Computed values

r2SCAN+rVV10 predicts that SrPdSb2 [Cmcm] has a magnitude of the Pd quadrupole coupling constant of 46.8 MHz and a highest-frequency Pd NQR line of 13.9 MHz.
r2SCAN+rVV10 predicts that monoclinic USc2Rb2Te6 [C2/m] has a magnitude of the Sc quadrupole coupling constant of 1.81 MHz and a highest-frequency Sc NQR line of 0.387 MHz.
DFT-r2SCAN gives Sc3PdZn3Ge2 [P-62m] a magnitude of the Pd quadrupole coupling constant of 15.0 MHz, a highest-frequency Pd NQR line of 4.49 MHz, a principal EFG component Vzz at the Zn site of -3.73 ×10²¹ V/m², a ηQ(Zn) of 0.64, a magnitude of the Zn quadrupole coupling constant of 11.0 MHz and a highest-frequency Zn NQR line of 3.09 MHz.
r2SCAN+U gives monoclinic TiCrLaCaO6 [Pc] a magnitude of the La quadrupole coupling constant of 50.1 MHz, a highest-frequency La NQR line of 10.3 MHz, a principal EFG component Vzz at the Cr site of 0.146 ×10²¹ V/m², a ηQ(Cr) of 0.57, a magnitude of the Cr quadrupole coupling constant of 0.530 MHz and a highest-frequency Cr NQR line of 0.279 MHz.
DFT-r2SCAN gives orthorhombic ZnBi2F11 [Ibam] a magnitude of the Zn quadrupole coupling constant of 21.3 MHz and a highest-frequency Zn NQR line of 6.21 MHz.
r2SCAN+rVV10 gives C22H22Cl2S2 [P-1] a magnitude of the Cl quadrupole coupling constant of 69.3 MHz and a highest-frequency Cl NQR line of 34.8 MHz.
DFT-r2SCAN predicts that hexagonal Ga3Pd2NiMg3 [P-62m] has a magnitude of the Ni quadrupole coupling constant of 13.1 MHz, a highest-frequency Ni NQR line of 6.55 MHz, a principal EFG component Vzz at the Pd site of 0.33 ×10²¹ V/m², a ηQ(Pd) of 0.00, a magnitude of the Pd quadrupole coupling constant of 5.30 MHz and a highest-frequency Pd NQR line of 1.59 MHz.
DFT-r2SCAN predicts that orthorhombic PtPdSc [Cmcm] has a magnitude of the Pd quadrupole coupling constant of 113 MHz and a highest-frequency Pd NQR line of 32.3 MHz.
DFT-r2SCAN predicts that orthorhombic NbTaZr [Imma] has a magnitude of the Ta quadrupole coupling constant of 1038 MHz, a highest-frequency Ta NQR line of 222 MHz, a principal EFG component Vzz at the Nb site of 10.6 ×10²¹ V/m², a ηQ(Nb) of 0.27, a magnitude of the Nb quadrupole coupling constant of 82.1 MHz and a highest-frequency Nb NQR line of 13.6 MHz.
DFT-r2SCAN gives trigonal CaMg2N2 (calcium magnesium nitride) [P-3m1] a magnitude of the Mg quadrupole coupling constant of 7.46 MHz, a highest-frequency Mg NQR line of 2.24 MHz, a principal EFG component Vzz at the N site of 0.74 ×10²¹ V/m², a ηQ(N) of 0.00, a magnitude of the N quadrupole coupling constant of 0.365 MHz and a highest-frequency N NQR line of 0.273 MHz.
DFT-r2SCAN gives orthorhombic GaRhLaCa [Amm2] a magnitude of the La quadrupole coupling constant of 39.4 MHz, a highest-frequency La NQR line of 8.43 MHz, a principal EFG component Vzz at the Rh site of -11.6 ×10²¹ V/m², a ηQ(Rh) of 0.47, a principal EFG component Vzz at the Ga site of 4.21 ×10²¹ V/m² and a ηQ(Ga) of 0.68.
DFT-r2SCAN predicts that tetragonal Al4CoY2Ge2 [I4/mmm] has a magnitude of the Ge quadrupole coupling constant of 9.42 MHz and a highest-frequency Ge NQR line of 1.57 MHz.
r2SCAN+U gives trigonal V2BaF6 [P-31m] a magnitude of the V quadrupole coupling constant of 0.527 MHz, a highest-frequency V NQR line of 0.113 MHz, a principal EFG component Vzz at the F site of -4.18 ×10²¹ V/m² and a ηQ(F) of 0.48.
DFT-r2SCAN predicts that orthorhombic Rh5LaGe2 [Immm] has a magnitude of the Ge quadrupole coupling constant of 34.6 MHz and a highest-frequency Ge NQR line of 5.68 MHz.
DFT-r2SCAN gives tetragonal Ti2SrAs2O [P4/mmm] a magnitude of the Ti quadrupole coupling constant of 44.7 MHz, a highest-frequency Ti NQR line of 9.56 MHz, a principal EFG component Vzz at the As site of -1.18 ×10²¹ V/m², a ηQ(As) of 0.00, a magnitude of the As quadrupole coupling constant of 8.86 MHz and a highest-frequency As NQR line of 4.43 MHz.
DFT-r2SCAN gives tetragonal Mg4Ca8Ba [I4/mmm] a magnitude of the Mg quadrupole coupling constant of 1.74 MHz and a highest-frequency Mg NQR line of 0.494 MHz.
DFT-r2SCAN predicts that HfVCu2Ge4 [P4mm] has a magnitude of the V quadrupole coupling constant of 3.09 MHz, a highest-frequency V NQR line of 0.661 MHz, a principal EFG component Vzz at the Cu site of 1.75 ×10²¹ V/m², a ηQ(Cu) of 0.11, a magnitude of the Cu quadrupole coupling constant of 9.31 MHz and a highest-frequency Cu NQR line of 4.66 MHz.
DFT-r2SCAN gives tetragonal Al4Ta2La [I4/mmm] a magnitude of the Ta quadrupole coupling constant of 1711 MHz, a highest-frequency Ta NQR line of 367 MHz, a principal EFG component Vzz at the Al site of -2.70 ×10²¹ V/m², a ηQ(Al) of 0.39, a magnitude of the Al quadrupole coupling constant of 9.59 MHz and a highest-frequency Al NQR line of 2.80 MHz.
r2SCAN+rVV10 gives monoclinic GaIn2BiS6 [P21/m] a magnitude of the Ga quadrupole coupling constant of 15.1 MHz and a highest-frequency Ga NQR line of 8.18 MHz.
DFT-r2SCAN predicts that orthorhombic Ga2Ag4Ba [Cmmm] has a magnitude of the Ga quadrupole coupling constant of 4.98 MHz and a highest-frequency Ga NQR line of 2.51 MHz.
DFT-r2SCAN predicts that rhombohedral ordered Rb0.5Na0.5BF4 [R-3m] has a magnitude of the Na quadrupole coupling constant of 1.76 MHz, a highest-frequency Na NQR line of 0.879 MHz, a principal EFG component Vzz at the B site of -0.084 ×10²¹ V/m², a ηQ(B) of 0.00, a magnitude of the B quadrupole coupling constant of 0.082 MHz and a highest-frequency B NQR line of 0.041 MHz.
DFT-r2SCAN gives CaPdAl3 [Pnma] a magnitude of the Pd quadrupole coupling constant of 37.3 MHz and a highest-frequency Pd NQR line of 10.5 MHz.
r2SCAN+rVV10 predicts that orthorhombic Sr5Ge2Sb2 [Cmce] has a magnitude of the Sb quadrupole coupling constant of 30.4 MHz and a highest-frequency Sb NQR line of 8.08 MHz.
r2SCAN+rVV10 gives tetragonal Tl5S2Br [I4/mcm] a magnitude of the Br quadrupole coupling constant of 34.7 MHz and a highest-frequency Br NQR line of 17.4 MHz.